DFT results

Within LDA, BaFCl (No. 187) is found to have a conventional cell volume of 68.89 Å³ and a number of formula units Z of 1.

Ag2CdO4 (I41/a) was studied in MACE-MPA-0 (machine-learned potential), where its unit cell volume equals 363.4 Å³ and its number of formula units Z equals 4.

Within SevenNet-0 (machine-learned potential), Hf3ZrSe8 (No. 38) is found to have a unit cell volume of 565.7 Å³ and a number of formula units Z of 2.

Within r²SCAN, Y5O4(SeO3)2Cl3 (No. 12) is found to have a volume of the conventional unit cell (40 atoms) of 645.6 Å³ and a volume per atom of 16.14 Å³.

Within PBEsol, AuZn (I41/amd) is found to have a volume of the unit cell (Z = 4) of 122.8 Å³.

EuCa2Pb4 (No. 71) was studied in PBEsol, where its unit cell volume (Z = 2) equals 450.3 Å³.

Within r²SCAN, LuBS3 (No. 33) is found to have a cell volume V (20 atoms) of 370.2 Å³.

LaScIn (P4/nmm) was studied in r²SCAN, where its volume of the unit cell equals 180.9 Å³ and its number of atoms in the cell equals 6.

Cd2SeTe (No. 156) was studied in rMS-RPBEl, where its unit cell volume equals 130.7 Å³ and its number of formula units Z equals 1.

Within r²SCAN, V3Ni2Ir3 (No. 71) is found to have a volume of the conventional unit cell (16 atoms) of 206.2 Å³.

Within r²SCAN, BaCr(PO4)2 (No. 12) is found to have a conventional cell volume (24 atoms) of 317.3 Å³ and a volume per atom of 13.22 Å³.

Within LDA, Co2SiO4 (No. 121) is found to have a conventional cell volume of 162.0 Å³ and a number of formula units Z of 2.

Ba6GeN3 (No. 176) was studied in r²SCAN, where its unit-cell volume equals 672.8 Å³ and its number of atoms in the cell equals 20.

Within rev-vdW-DF2, Sc2RuPd (No. 123) is found to have a unit cell volume (Z = 1) of 67.63 Å³.

Within PBEsol, MoMn2B4 (No. 71) is found to have a cell volume V of 116.2 Å³ and a number of formula units Z of 2.

Au3Ag7 (No. 12) was studied in PBEsol, where its conventional cell volume (20 atoms) equals 334.6 Å³.